Computed values

[r²SCAN+rVV10 with HSE06 band edges] Ca8AsP3I4 (R-3m), As on P's site: unpaired electron count at charge +1 = 1, unpaired electron count at charge 0 = 0.00
[r²SCAN with HSE06 band edges] NaLi3SiO4 (I41/a), Si vacancy (remark: further charges may be stable): unpaired electron count at charge -3 = 1, unpaired electron count at charge -4 = 0.00
[r²SCAN with HSE06 band edges] Ba2MgSi2O7 (C2/c, #15), Mg-on-Ba antisite (Mg(Ba)): unpaired electron count at charge +1 = 1, unpaired electron count at charge 0 = 0.00, unpaired electron count at charge -1 = 1
[r²SCAN with HSE06 band edges] scheelite-type BaMoO4 (I4_1/a, #88), Ba self-interstitial (Ba(i)) (remark: further charges may be stable): unpaired electron count at charge +2 = 0.00, unpaired electron count at charge +1 = 1, unpaired electron count at charge 0 = 0.00
[r²SCAN with HSE06 band edges] Ca2VO4Cl (Pbcm), V on Ca's site, site 4d at 0.36 0.53 0.25: unpaired electron count at charge +3 = 0.00, unpaired electron count at charge +2 = 1, unpaired electron count at charge +1 = 2, unpaired electron count at charge 0 = 3, unpaired electron count at charge -1 = 4
[r²SCAN with HSE06 band edges] InVO4 (Cmcm), V on In's site: unpaired electron count at charge +2 = 0.00, unpaired electron count at charge +1 = 1, unpaired electron count at charge 0 = 2, unpaired electron count at charge -1 = 3
[r²SCAN with HSE06 band edges] Li2Pt(IO3)6 (P3, #143), Pt-on-Li antisite (Pt(Li)), on the 1b lattice site, (x, y, z) = (1/3, 2/3, 0.45) (remark: further charges may be stable): unpaired electron count at charge +3 = 0.00, unpaired electron count at charge +2 = 1, unpaired electron count at charge +1 = 0.00
[r²SCAN+rVV10 with HSE06 band edges] Sr3ScP3 (P2_1/c, #14), P self-interstitial (P(i)) (remark: further charges may be stable): unpaired electron count at charge +4 = 1, unpaired electron count at charge +3 = 0.00, unpaired electron count at charge +1 = 0.00, unpaired electron count at charge -1 = 0.00
[r²SCAN+rVV10 with HSE06 band edges] BPS4 (I222, #23), As incorporated on the S sublattice (As(S)): unpaired electron count at charge +1 = 0.00, unpaired electron count at charge 0 = 1, unpaired electron count at charge -1 = 0.00
[r²SCAN+rVV10 with HSE06 band edges] Cs2CdSn3Se8 (P2_12_12_1, #19), Se-site vacancy (V(Se)), 4a position with (x, y, z) = (0.03, 0.87, 0.46) (remark: further charges may be stable): unpaired electron count at charge +2 = 0.00, unpaired electron count at charge +1 = 1, unpaired electron count at charge 0 = 0.00
[r²SCAN with HSE06 band edges] MgHfMoO6 (P42nm), O vacancy, site 4c at 0.21 0.21 0.17 (remark: further charges may be stable): unpaired electron count at charge +2 = 0.00, unpaired electron count at charge +1 = 1
[r²SCAN with HSE06 band edges] CaAl2SiO6 (Cc, #9), Al-on-Si antisite (Al(Si)) (remark: further charges may be stable): unpaired electron count at charge 0 = 1, unpaired electron count at charge -1 = 0.00